{"compound": "ZrSiC2", "space_group": "R3m", "system": "ε = +2.25% along [0001], all other strain components zero", "method": "mBJ", "calculated band gap [eV]": 1.44}
{"compound": "CsAuTeO5", "space_group": "Cmcm", "method": "HSE06", "calculated band gap [eV]": 3.29}